First-principles data

1. mercury tin fluoride Hg$_2$SnF$_6$ (P$\bar{1}$): r2SCAN unit cell volume (9 atoms) 149.3 Å³